r²SCAN predicts that tetragonal TiGeAs (P4/nmm) (spin-orbit: if heavy) has an electrical resistivity of a square nanowire 8 nm wide at 300 K (r2SCAN, with any SOC correction) of 33.9 μΩ cm.
r²SCAN gives tetragonal ScNiPt2 (I4/mmm) a R at λ = 450 nm of 54 %, a R at λ = 550 nm of 56 %, a R at λ = 633 nm of 54 % and a R at λ = 650 nm of 54 %.
r²SCAN predicts that HfTi2Se (Cmcm) has an elastic shear modulus of 76.9 GPa, an E of 195 GPa, a lateral contraction ratio ν of 0.27, a D_calc of 8.44 g/cc, an inverse volume compressibility of 138 GPa and a universal elastic anisotropy (A_U) of 0.20.
r²SCAN predicts that GeSi5C6 (P-4m2) has a theoretical minimum vertical band gap of 1.721 eV.
r²SCAN gives tetragonal Zn3BeSe4 (I-42m) (evaluated at temperature T = 300 K) a cubic anharmonic force as a percentage of the harmonic force at classical thermal displacements of 20, a 4ph percentage of the scattering rate of heat-carrying modes of 13 and a coherences' conductivity κ_C as a percentage of total lattice thermal conductivity of 1.
r2SCAN+rVV10 gives monoclinic Fe2TaTe3 (P21/m) (evaluated at temperature T = 300 K) a median speed of heat-carrying phonons along the lowest-κ direction of 1.0 km s⁻¹ and a median τ of heat-carrying phonons along the direction of lowest κ of 64 ps.
HSE06+D3(BJ) predicts that monoclinic ordered SnSSe0.5Te0.5 (Pm) has a theoretical band-gap energy of 0.47 eV.
r²SCAN gives Ni(Co) (site 2 of 2) in tetragonal Co6HfZr2Si6 (I4/mmm) (8.33% Ni-doped) a lattice parameter a of 3.714 angstrom, a unit-cell edge length c of 28.80 angstrom, an avg. dopant–NN distance (4 neighbors) of 2.243 angstrom and a volume change per atom of 0.246 %.
HSE06 gives InAlIrO6 (P-31c) a theoretical band-gap energy of 1.74 eV.
r²SCAN gives Rh4Ir4Pt (I4/mmm) a nearest-neighbour spacing d(Ir–Ir) of 2.67 angstrom, a first-neighbor distance r(Rh–Ir) of 2.69 angstrom and a first-neighbor distance r(Rh–Pt) of 2.71 angstrom.
r²SCAN gives HfP2O6 (P21) an elastic shear modulus of 38 GPa and an E of 92 GPa.
r²SCAN predicts that monoclinic Sc6SnGe2S3 (C2/m) has an average Bader volume of Sc of 11.4 Å³, an average Bader volume of Sn of 33.6 Å³, an average Bader volume of Ge of 30.1 Å³ and an average Bader volume of S of 26.6 Å³.
PBE0 predicts that hexagonal Na2O2 (P-62m) has a lattice parameter a of 6.182 angstrom and a unit-cell edge length c of 4.451 angstrom. When Na2O2 (P-62m) is measured, a = 6.22, c = 4.47 Å (hexagonal).
r²SCAN predicts that tetragonal CaCo2As2 (P4/nmm) has a Ca 3d PDOS at E_F (states/eV/Ca atom) of 0.25, a Co 3d PDOS at E_F (states/eV/Co atom) of 0.65, an As 4s PDOS at E_F (states/eV/As atom) of 0.018 and an As 4p PDOS at E_F (states/eV/As atom) of 0.27.
r2SCAN+rVV10 predicts that monoclinic AgNpBr4 (P2/m) has a formation energy relative to the convex hull of 74 meV/atom, an E_coh per atom of 3.71 eV atom⁻¹, a D_calc of 5.91 g/cc and a DFT+SOC formation energy of -1.337 eV atom⁻¹.
PBEsol gives monoclinic MgAl (C2/m) an atomic volume of 19.1 A^3/atom.